First-principles data

Within HSE12s, NbCo [P4/mmm] is found to have a density of states within about 0.4 eV of the Fermi level of 0.889 states/eV per atom and a highest zone-centre vibration of the computed cell of 283.4 cm⁻¹. SrCa7Mn6Ti2O23 [P1] was studied in r2SCAN+U, where its volume equals 11.1 Å³/atom. Within RPBE, the (0001) surface of Ba₇Ru₄O₁₅Br₂ [R3̄m] is found to have an adsorption energy of H by RPBE of -0.41 eV, an adsorption energy of CH3 by RPBE of 2.28 eV and an adsorption energy of H less that of CH3 by RPBE of -2.69 eV. La6SiAs2S3 [C2/m] was studied in r2SCAN+rVV10, where its volume equals 27.6 Å³/atom.